r²SCAN shifted to the HSE06 gap predicts that tetragonal AlNi2SbTi2 (I-42d) has an ordinary index no at 589 nm (E ⊥ c) of 4.81 and a nc(589 nm) of 4.07.